{"formula": "CrFe2Rh", "sg": "I4/mmm, no. 139", "xc": "PBEsol", "remark": "doubtful", "magnetic moment per formula unit [μB]": 2.40}
{"formula": "Sb2S3 (antimony trisulfide)", "sg": "R-3m, no. 166", "xc": "r2SCAN+rVV10", "magnetic moment per formula unit [μB]": 0.00}
{"formula": "CoMn2O5", "sg": "Cc, no. 9", "xc": "r2SCAN+U", "magnetic moment per formula unit [μB]": 0.00}
{"formula": "Mg4HgO5", "sg": "R-3m", "xc": "r2SCAN+rVV10", "magnetic moment per formula unit [μB]": 0.00}
{"formula": "Mn3Co3Ga2", "sg": "R3m, no. 160", "xc": "r2SCAN", "magnetic moment per formula unit [μB]": 6.15}
{"formula": "TiFe2Al", "sg": "Fm-3m, no. 225", "xc": "rSCAN", "magnetic moment per formula unit [μB]": 0.98}
{"formula": "ScNiAs", "sg": "P6_3/mmc, no. 194", "xc": "r2SCAN", "magnetic moment per formula unit [μB]": 0.00}
{"formula": "WVS4", "sg": "P-6m2, no. 187", "xc": "r2SCAN+rVV10", "remark": "another spin order may be lower", "magnetic moment per formula unit [μB]": 0.95}
{"formula": "BeNbTe", "sg": "Cmcm", "xc": "r2SCAN+rVV10", "magnetic moment per formula unit [μB]": 0.00}
{"formula": "Hf3VS8", "sg": "R-3m, no. 166", "xc": "LDA", "remark": "another spin order may be lower", "magnetic moment per formula unit [μB]": 0.98}
{"formula": "YNbSi", "sg": "I4/mmm, no. 139", "xc": "r2SCAN", "magnetic moment per formula unit [μB]": 0.00}
{"formula": "Cu4TiSe4", "sg": "R3m, no. 160", "xc": "PBE", "magnetic moment per formula unit [μB]": 0.00}
{"formula": "ZrTi2S6", "sg": "P-31m, no. 162", "xc": "r2SCAN+rVV10", "magnetic moment per formula unit [μB]": 0.00}
{"formula": "V2Pd5Au", "sg": "I4/mmm, no. 139", "xc": "r2SCAN", "remark": "not the ground state", "magnetic moment per formula unit [μB]": 3.61}
{"formula": "Co2RuNi", "sg": "Cmmm", "xc": "PBEsol", "remark": "another spin order may be lower", "magnetic moment per formula unit [μB]": 3.28}
{"formula": "W5Fe", "sg": "P4/mmm, no. 123", "xc": "MS2", "remark": "another spin order may be lower", "magnetic moment per formula unit [μB]": 2.05}
{"formula": "PdPt2In2Sn", "sg": "Cmmm, no. 65", "xc": "r2SCAN+rVV10", "magnetic moment per formula unit [μB]": 0.00}
{"formula": "ilmenite-type LiAsO3", "sg": "R-3", "xc": "HSE06", "magnetic moment per formula unit [μB]": 0.00}
{"formula": "HfFeAs", "sg": "Pnma, no. 62", "xc": "r2SCAN", "magnetic moment per formula unit [μB]": 0.00}
{"formula": "MgAsSe2I", "sg": "C2/m", "xc": "r2SCAN+rVV10", "magnetic moment per formula unit [μB]": 0.00}
{"formula": "LiMn2F9", "sg": "P321, no. 150", "xc": "HSE06", "magnetic moment per formula unit [μB]": 0.00}
{"formula": "UAgAl", "sg": "P63/mmc", "xc": "PBEsol+SOC", "remark": "another spin order may be lower", "magnetic moment per formula unit [μB]": 2.39}
{"formula": "MoVS3Se", "sg": "P3m1", "xc": "r2SCAN+rVV10", "magnetic moment per formula unit [μB]": 0.93}
{"formula": "AuVSe3", "sg": "P-1, no. 2", "xc": "r2SCAN+rVV10", "remark": "the magnetic order is undecided", "magnetic moment per formula unit [μB]": 1.05}